Computed values

Within r2SCAN+rVV10, Sr8AuAs5 (space group I-4) is found to have a rate of change of the band gap with pressure of -15.9 meV/GPa, a computed bandgap volume deformation potential α_V of 0.63 eV, a computed derivative of the smallest direct gap with respect to ln V of 0.52 eV and a bulk modulus under hydrostatic loading of 39.4 GPa.

La2 Mg4 Ni1 Ru1 (space group Amm2) was studied in r2SCAN meta-GGA, where its La 5d orbital occupancy per atom equals 2.8, its centroid of the occupied La 5d PDOS (E_F = 0) equals -1.84 eV, its La 4f orbital occupancy per atom equals 0.2, its centroid of the occupied La 4f PDOS (E_F = 0) equals -1.24 eV, its Ni 3d orbital occupancy per atom equals 9.0 and its centroid of the occupied Ni 3d PDOS (E_F = 0) equals -1.63 eV.